First-principles data

a-Si16Te11Se73
functional: r²SCAN with HSE06's shift
remark: a learned potential made the glass; this method failed a lab check: Tauc gap, between like materials
computed optical band gap (Tauc): 1.383 eV